Computed values

We ran r²SCAN with HSE06 band edges on Se_Zn in defect chalcopyrite zinc aluminum selenide (remark: further charges may be stable) and found that its ZPL for capture of a valence-band hole (initial charge state -2) is 2.04 eV, its lattice relaxation energy for hole capture by the -2 charge state is 0.60 eV, its emission peak energy for radiative hole capture in charge state -2 is 1.44 eV and its emission linewidth at 300 K for hole capture by the -2 charge state is 0.43 eV.
We ran r2SCAN on SrScRh2 in P4/mmm and found that its unscreened plasma energy of the conduction electrons is 5.34 eV, its lowest bare plasma energy over all polarisations is 4.41 eV, its lowest plasmon frequency is 10.46 eV, its plasmonic quality factor −ε1/ε2 at 633 nm is 0.33, its αs (opaque sample) is 40 % and its luminous transmittance T_lum for a 10 nm thin film is 40 %.